LaMg<sub>2</sub>Y in Fm-3m, no. 225 | r2SCAN meta-GGA | shear modulus of elasticity 22.6 GPa | elastic modulus (E) 56.7 GPa | Poisson's ratio ν 0.25 | density 3.88 g/cm3 | B 38.1 GPa | universal anisotropy index A^U 2.2